Simulation summary

Crystal	Symmetry	System	Functional	Remark	Result
Mn7C3	Pnma	-	r²SCAN	-	total magnetic moment per atom 0.00 μB per atom
Sr4SnO6	R-3c	-	r²SCAN	-	heat of formation -2.74 eV/atom
Mg6ZnAl	C2/m	neutral Mg-on-Al antisite, 32-atom cell, from the pure elements	HSE	doubtful: it includes the strain energy of another functional's geometry	E_f 0.15 eV
C₇H₂Ag₂O₆	C2/c, No. 15	holes	r²SCAN+SOC	-	thermopower at 600 K for a doping level of 1e+18 cm⁻³ 709 μV K⁻¹; thermopower at 600 K for a doping level of 1e+19 cm⁻³ 511 μV K⁻¹; thermopower at 600 K for a doping level of 1e+20 cm⁻³ 315 μV K⁻¹; thermopower at 600 K for a doping level of 1e+21 cm⁻³ 136 μV K⁻¹
BiYTe₃	R-3m, No. 166	(10-17) surface	r²SCAN+rVV10	-	surface energy σ 0.56 J m⁻²
chalcopyrite MgSiAs₂	-	-	r²SCAN+SOC	-	Seebeck tensor component S_aa at 900 K without doping -316 μV K⁻¹; S_c (undoped, 900 K) -254 μV K⁻¹
In₄NiLa	Cmcm, No. 63	-	r²SCAN	-	plasma energy 4.14 eV; RMS Fermi velocity 6.34 ×10⁵ m/s; λ × ρ_0 19.7 ×10⁻¹⁶ Ω m²; minimum plasma frequency 3.22 eV; Drude plasma energy (maximum over directions) 4.72 eV; ρλ product along the best axis 15.9 ×10⁻¹⁶ Ω m²
Na2CdSe2	P3m1	-	HSE	-	calculated energy gap 1.47 eV
SrSiO₃	P-1, No. 2	Si self-interstitial	r²SCAN with HSE06 band edges	-	(0/-1) charge transition level above the VBM 4.39 eV; (0/-1) charge transition level below the CBM 1.80 eV; (-1/-2) charge transition level above the VBM 5.61 eV; (-1/-2) charge transition level below the CBM 0.58 eV
jamesonite (FePb₄Sb₆S₁₄)	-	-	r²SCAN	-	VBM-referenced center of mass of the occupied Sb 5s partial DOS -9.17 eV; Sb 5p electron count per atom (filled states) 2.4; S 3p electron count per atom (filled states) 4.7; VBM-referenced center of mass of the occupied S 3p partial DOS -3.35 eV
V₂Ba₂O₇	C2/m, No. 12	-	r²SCANh	-	heat of formation -3.00 eV/atom
triclinic RuP₄	-	-	HSE	-	heat of formation -0.62 eV/atom
Pd4AlSi	Pnma	-	r²SCAN	-	ρ × λ (worst axis) 23.3 ×10⁻¹⁶ Ω m²
PuMg₂Cs₃Cl₉	P-3m1, No. 164	-	HSE	-	calculated energy gap 1.52 eV
amorphous Al65Si35 oxynitride with 25% N	-	-	r²SCAN with HSE06's shift	a learned potential made the glass	calculated Tauc gap 5.317 eV; refractive index at 633 nm 1.731
TiPdTeO₆	P-31c, No. 163	-	r²SCAN	-	elastic shear modulus 63.2 GPa; Young's modulus 165 GPa; Poisson's ratio 0.30; theoretical density 5.93 g/cm3; bulk modulus (K) 129 GPa; universal elastic anisotropy index 0.53